Computed values

| compound | symmetry | functional | remark | result |
|---|---|---|---|---|
| monoclinic GdCu16Cd7InSn7Te24S8 | Cm, monoclinic | r²SCAN+rVV10 | - | unit cell volume 3511 Å³; number of atoms in the cell 128; volume per atom 27.43 Å³ |
| monoclinic Ge2STe | Cm, monoclinic | PET-MAD-S 1.6 (machine-learned potential) | doubtful: it relaxed to a cell whose proportions differ from the given one's by over 8% | unit cell volume 199.8 Å³; number of formula units Z 2 |
| Ni4GeSi3 | Pm | LDA | - | cell volume (8 atoms) 94.93 Å³ |
| L10 AgAu | P4/mmm | PBE | - | cell volume V (2 atoms) 35.83 Å³; volume per atom 17.92 Å³ |
| monoclinic HfZr6VN8 | P2/m, monoclinic | PET-OMat-S (machine-learned potential) | - | unit cell volume 187.6 Å³; number of formula units Z 1; volume per atom 11.73 Å³ |
| rhombohedral Ca4ZnS5 | R-3m, rhombohedral | PBEsol | - | volume of the unit cell (hexagonal axes) 629.1 Å³; number of formula units Z 3 |
| triclinic In4Ga2As3PSb2 | P1, triclinic | r2SCAN | - | cell volume V 336.1 Å³; number of formula units Z 1 |
| tetragonal CaBe4CN2 | P4/mmm, tetragonal | r²SCAN+rVV10 | - | volume of the conventional unit cell (Z = 1) 64.48 Å³ |
| tetragonal Li3SbS4 | I-42m, tetragonal | MACE-MPA-0 (machine-learned potential) | - | unit cell volume (16 atoms) 354.9 Å³ |
| CsIO3 | R3m | r²SCAN+rVV10 | - | volume of the conventional unit cell (hexagonal axes) 295.8 Å³; number of atoms in the cell 15 |
| Cu2HgSiSe4 | I-42m | PBEsol | - | cell volume V (16 atoms) 354.1 Å³ |
| trigonal MgLaNi2Bi2 | P-3m1, trigonal | HSE06 | - | unit cell volume 128.1 Å³; number of atoms in the cell 6 |
| tetragonal Zr2GePTe2 | P-4m2, tetragonal | r²SCAN+D3(BJ) | doubtful: two programs disagree under rev-vdW-DF2 | volume of the conventional unit cell (Z = 1) 137.4 Å³; volume per atom 22.90 Å³ |
| rhombohedral ordered SrSe0.5S0.5 | R-3m, rhombohedral | r2SCAN | - | volume of the conventional unit cell (hexagonal axes, 12 atoms) 350.0 Å³ |
| MoCu2 | Fd-3m | LDA | - | volume of the unit cell (Z = 8) 291.0 Å³; volume per atom 12.12 Å³ |
| tetragonal SrAl2HfO6 | P4/mmm, tetragonal | MACE-MPA-0 (machine-learned potential) | - | conventional cell volume 102.9 Å³; number of formula units Z 1 |
| trigonal Ti3MoAl2C2 | P3m1, trigonal | r2SCAN | - | cell volume 108.7 Å³; number of formula units Z 1; volume per atom 13.59 Å³ |
| La4Y4Sc | I4/mmm | MACE-MPA-0 (machine-learned potential) | - | conventional cell volume (Z = 2) 611.8 Å³ |
| tetragonal Pt5CdP | P4/mmm, tetragonal | r2SCAN | - | unit cell volume 109.9 Å³; number of atoms in the cell 7 |
| Li6La3Bi3Te4O24 | I4132 | r2SCAN | - | volume of the unit cell (Z = 4) 2034 Å³ |
| BaGa2Si2 | Cmcm | r²SCAN+SOC | - | cell volume (Z = 4) 458.6 Å³ |
| tetragonal BaNi2Pb2O7 | I4/mmm, tetragonal | r²SCAN+rVV10 | not the ground state | unit-cell volume (24 atoms) 316.9 Å³ |
| beta-NaFeO2-type ZnGeN2 | - | PBEsol | - | conventional cell volume 181.2 Å³; number of formula units Z 4; volume per atom 11.33 Å³ |
| rhombohedral BaSc2HfO6 | R32, rhombohedral | MACE-MPA-0+D3(BJ) (machine-learned potential) | - | volume of the unit cell (hexagonal axes) 395.9 Å³; number of formula units Z 3 |
| La2Cu3Ga4Ge | P-4m2 | r2SCAN | - | volume of the unit cell 186.7 Å³; number of formula units Z 1 |
| rhombohedral Ca2LaAg2Al7 | R-3m, rhombohedral | r2SCAN | - | unit cell volume (hexagonal axes, 36 atoms) 736.7 Å³ |
| ScRhSi | P-62m | r2SCAN | - | unit cell volume 141.1 Å³; number of formula units Z 3 |
| MgPbS2 | R3m | PBEsol | - | conventional cell volume (hexagonal axes) 332.8 Å³; number of formula units Z 3 |
| BaSO4 | I41/amd | r2SCAN | - | unit cell volume (24 atoms) 388.1 Å³ |
| tetragonal WNiRu | P4/nmm, tetragonal | r2SCAN | - | unit-cell volume (Z = 2) 81.18 Å³ |
| tetragonal TaHfWC3 | I4mm, tetragonal | PBEsol | - | volume of the conventional unit cell 132.6 Å³; number of formula units Z 2 |
| tetragonal InSc2AlN4 | I-4m2, tetragonal | AM05 | - | cell volume V 176.5 Å³; number of formula units Z 2 |